First-principles data

With r2SCAN+rVV10 with HSE06 band edges, we obtain for P-3m1 PtS2(0001) on R-3m RbSmO2(0001) (remark: 4f levels left out) a ΔE$_v$ (PtS$_2$ relative to RbSmO$_2$) of -0.20 eV and a ΔE$_c$ (PtS$_2$ relative to RbSmO$_2$) of -3.89 eV.
With r2SCAN+rVV10 with HSE06 band edges, we obtain for K$_2$Se$_3$(100) [Cmc2$_1$] covered by Ta$_3$N$_5$(001) [Cmcm] a ΔE$_v$ (Ta$_3$N$_5$ relative to K$_2$Se$_3$) of -0.33 eV and a ΔE$_c$ (Ta$_3$N$_5$ relative to K$_2$Se$_3$) of 0.42 eV.